{"compound": "HfP2O6F2", "space_group": "P-3m1, No. 164", "system": "nanosheet, 1 layer", "method": "SevenNet-l3i5+D3(BJ) (machine-learned potential)", "cleavage energy [J/m²]": 0.30}
{"compound": "MoWS2Te2", "space_group": "Pm, No. 6", "system": "nanosheet, 1 layer", "method": "r2SCAN+rVV10", "cleavage energy [J/m²]": 0.19}
{"compound": "zirconium monotelluride", "space_group": "P4/nmm, No. 129", "system": "nanosheet, 2 layers", "method": "rVV10", "cleavage energy [J/m²]": 0.62}
{"compound": "GeSbTe3", "space_group": "R3m", "system": "sheet, 1 layer", "method": "LDA", "cleavage energy [J/m²]": 0.34}